crystal & symmetry & theory & result \\
\hline
Sc$_{3}$AlO$_{6}$ & R-3 & MACE-MPA-0 (machine-learned potential) & cell volume V (hexagonal axes) 679.9 Å³; number of atoms in the cell 60 \\
YFe5P3 & Pnma & r²SCAN & cell volume V (36 atoms) 479.2 Å³; volume per atom 13.31 Å³ \\